Simulation summary

Mg3ScGaO6 [R3m] was studied in MACE-MPA-0 (machine-learned potential), where its E_f equals -2.81 eV per atom.
Within PET-MAD-S 1.6 (machine-learned potential), Ta2Ag [Fmmm] (remark: doubtful: it relaxed to a cell whose proportions differ from the given one's by over 8%) is found to have an E_f of 0.15 eV per atom.
Within r2SCAN, Ca2Rh3IrGe4 [P-4m2] is found to have an E_f of -0.84 eV per atom.
Within PBEsol, BAl4As4Sb [Imm2] is found to have an E_f of -0.12 eV per atom.
Within r²SCAN+SOC, TaPd2In [P4/mmm] is found to have an E_f of -0.31 eV per atom.
Within r²SCAN+U, Ba2PuO2(AsO4)2 [C2/m] is found to have an E_f of -2.47 eV per atom.
Cs5TlSc2(BO3)4 [P1] was studied in r2SCAN, where its E_f equals -2.56 eV per atom.
Within r2SCAN, BaPdSnSe4 [I4/mcm] is found to have an E_f of -0.48 eV per atom.
Within PBEsol, Co3Ni7 [Amm2] is found to have an E_f of 0.00 eV per atom.
AuInSn [P4_2/mmc] was studied in PBEsol, where its E_f equals -0.21 eV per atom.
Within r²SCAN+U, Ba2Fe2Ti4O13 [C2/m] is found to have an E_f of -2.98 eV per atom.
Within r2SCAN, CsNa3LiCa2Lu9O18 [Cm] is found to have an E_f of -3.27 eV per atom.
VWO4 [Cmmm] was studied in r²SCAN+U, where its E_f equals -2.33 eV per atom.
CsNa2TaS4 [I-42m] was studied in r²SCAN+SOC (remark: doubtful: it includes the strain energy of another functional's geometry), where its E_f equals -1.42 eV per atom.
Li2SrNiH6 [C2/m] was studied in r2SCAN, where its E_f equals -0.37 eV per atom.
B2 BaO was studied in SevenNet-0 (machine-learned potential), where its E_f equals -2.20 eV per atom. Experiment gives BaO (Fm-3m) a formation enthalpy of -558 kJ/mol (298 K).
Within r²SCAN+rVV10, Rb3Y3ThTe8 [R-3m] is found to have an E_f of -1.60 eV per atom.
Within r²SCAN+rVV10, Sr5Ta6O20 [P21] is found to have an E_f of -3.35 eV per atom.
Within r2SCAN, LaHfZn2 [P4/mmm] is found to have an E_f of -0.22 eV per atom.
Within r²SCAN+rVV10, C14H22Cu3O16S2 [P-1] is found to have an E_f of -0.66 eV per atom.
Within r2SCAN, Y4SnSeS2 [P2/m] is found to have an E_f of -1.84 eV per atom.
Within BEEF-vdW, cubic Tl2O3 is found to have an E_f of -0.63 eV per atom. In the lab, it shows a formation enthalpy of -390.6 kJ/mol (298 K).
Within r2SCAN, MgSe [P4/nmm] (no spin) is found to have an E_f of -1.32 eV per atom. Measurements on MgSe (NaCl type (B1), Fm-3m) find a formation enthalpy of -272 kJ/mol, or -1.41 eV/atom (298 K).
Tl5Ca3Cl12 [P-62m] was studied in r²SCAN+rVV10, where its E_f equals -1.89 eV per atom.
Within rMS-RPBEl, Mo3Pd2 [I4/mmm] is found to have an E_f of 0.02 eV per atom.
YSe2S [Cmcm] was studied in r²SCAN+rVV10, where its E_f equals -1.48 eV per atom.
Within r2SCAN, Li8IrO6 [R-3] is found to have an E_f of -1.80 eV per atom.
Within r2SCAN, Na2BSO4F3 [P-1] is found to have an E_f of -2.43 eV per atom.
Within vdW-DF3-opt2, ZrSnS3 [Pnma] is found to have an E_f of -1.21 eV per atom.
Within r2SCAN, Ti3WC4 [R-3m] is found to have an E_f of -0.80 eV per atom.
Within LDA, Ga2NP [Cm] is found to have an E_f of -0.49 eV per atom.
NaHg2GaTe4 [I-42m] was studied in HSE06, where its E_f equals -0.48 eV per atom.